Formula	Symmetry	System	Functional	Remark	Result
CuYTeS	P21/c	Cu(Y) defect	r2SCAN with HSE06 band edges	further charges may be stable	transition level above valence band (-1/-2) 0.12 eV; transition level below conduction band (-1/-2) 1.01 eV
Mo2WTi3B4	Amm2	double counting: fixed, bands: pbesol, kelvin: 600	PBEsol+DMFT at 600 K with a fixed double counting, paramagnetic	-	paramagnet's gap by DMFT 0.0 eV; mass enhancement by DMFT 1.10; electronic heat capacity coefficient γ by DMFT, per formula unit 6.3 mJ/(mol K²); paramagnet's largest lasting local moment along one axis by DMFT 0.10 μB; largest instantaneous local moment along one axis by DMFT 1.72 μB